DFT-PBEsol predicts that the scandium iron boride ScFe3B2 [No. 191] has a total magnetic moment of 3.06 μB per formula unit.